Crystal & Space group & Functional & Result \\
\hline
Ce1 Ru2 Sb2 & I4/mmm & PBEsol & unit-cell volume (Z = 2) 208.2 Å³ \\
Sr2ZnMoO6 & I4/m & MACE-MPA-0 (machine-learned potential) & cell volume (Z = 2) 258.9 Å³ \\
Y3RuSb6 & P21 & r2SCAN+rVV10 & conventional cell volume 2168 Å³; number of formula units Z 8 \\
Zr2BS MAX phase & - & r²SCAN & unit-cell volume (8 atoms) 132.3 Å³ \\
KCd3InO5 & R3m & r²SCAN & conventional cell volume (hexagonal axes, 30 atoms) 417.9 Å³ \\
Ge1 O4 Ti1 & Pmn21 & LDA & conventional cell volume 116.0 Å³; number of formula units Z 2; volume per atom 9.668 Å³ \\
Si1 Sn1 & Pnnm & GFN1-xTB (tight binding) & unit cell volume 217.1 Å³; number of formula units Z 4; volume per atom 27.14 Å³ \\
ordered Hf0.5Ti0.5S2 & R-3m & MACE-MPA-0 (machine-learned potential) & unit cell volume (hexagonal axes) 306.8 Å³; number of atoms in the cell 18 \\
Ni2HfGa & Fm-3m & vdW-DF3-opt2 & volume of the unit cell (16 atoms) 220.2 Å³; volume per atom 13.76 Å³ \\
zirconium nitride & P63/mmc & PET-OMAD-S (machine-learned potential) & conventional cell volume (4 atoms) 49.01 Å³ \\
Ag2 Al1 Cu1 & I-4m2 & AM05 & unit-cell volume (Z = 2) 118.3 Å³; volume per atom 14.79 Å³ \\
Ag1 Au1 Mg1 Zr1 & F-43m & LDA & conventional cell volume 284.7 Å³; number of formula units Z 4 \\
O1 Pr2 S1 Te1 & F222 & SevenNet-l3i5 (machine-learned potential) & unit cell volume (20 atoms) 510.8 Å³ \\
Br8 Co1 Rb3 Tl3 & R-3m & r2SCAN+U+rVV10 & unit cell volume (hexagonal axes) 1733 Å³; number of atoms in the cell 45 \\
Al1 La1 Pt1 & P-6m2 & r²SCAN & volume of the conventional unit cell (3 atoms) 70.32 Å³ \\
Ag1 Co1 Hf4 & P4/mmm & r2SCAN+rVV10 & cell volume V 113.4 Å³; number of formula units Z 1 \\
Au5 Ge1 Zn4 & P4/mmm & HSE06 & unit-cell volume 163.7 Å³; number of atoms in the cell 10 \\
Ta1 W2 & Cmmm & HSE06 & unit-cell volume 196.8 Å³; number of formula units Z 4 \\
N1 Ta1 V1 & P3m1 & PBE & volume of the conventional unit cell 36.48 Å³; number of formula units Z 1 \\
Ag1 Ba1 P1 & P63/mmc & revTPSS & cell volume V 153.7 Å³; number of atoms in the cell 6; volume per atom 25.61 Å³ \\
Nd3 Ni2 Sn7 & Cmmm & r²SCAN & unit cell volume (24 atoms) 577.0 Å³ \\
Al6 Mo1 Zr1 & P4/mmm & r²SCAN & volume of the unit cell (8 atoms) 128.1 Å³ \\
Hf5 Zn1 & P-62m & optB86b-vdW & conventional cell volume 123.7 Å³; number of formula units Z 1 \\
Ag3 Al2 Ni1 & C2/m & r2SCAN+rVV10 & volume of the unit cell 183.0 Å³; number of formula units Z 2; volume per atom 15.25 Å³ \\
Ba3CaGe2O6 & P-3m1 & r²SCAN & volume of the conventional unit cell 213.1 Å³; number of formula units Z 1; volume per atom 17.76 Å³ \\
F2 N2 O4 Xe1 & P-1 & rev-vdW-DF2 & unit cell volume 147.2 Å³; number of formula units Z 1 \\
Mn3 Ni1 Ta1 Zr1 & R3m & r²SCAN & volume of the unit cell (hexagonal axes, 18 atoms) 271.8 Å³ \\
Ta6W5Nb & Immm & r2SCAN+rVV10 & unit-cell volume (Z = 2) 404.1 Å³ \\
Ge1 Ni1 Si1 & F-43m & PBE & volume of the conventional unit cell (12 atoms) 177.5 Å³; volume per atom 14.79 Å³ \\
Fe1 Ir4 Ru1 & Pmmm & r²SCAN & cell volume V 82.68 Å³; number of atoms in the cell 6; volume per atom 13.78 Å³ \\
MgZnO2 & P3m1 & SevenNet-0+D3(BJ) (machine-learned potential) & cell volume V 96.22 Å³; number of atoms in the cell 8 \\
Hf1 In1 Rh1 Ru1 & F-43m & LDA & unit cell volume (16 atoms) 254.0 Å³ \\